First-principles data

| Formula | Symmetry | Theory | Result |
|---|---|---|---|
| CsFeI3 | C2/c, #15 | r2SCAN+U+rVV10 | mean on site force constant (Cs) 15 N/m; mean on site force constant (Fe) 58 N/m; mean on site force constant (I) 46 N/m |
| BiCa2O6Zr | R3, #146 | r²SCAN | mean on site force constant (Ca) 130 N/m; mean on site force constant (Bi) 266 N/m; mean on site force constant (Zr) 300 N/m; mean on site force constant (O) 135 N/m |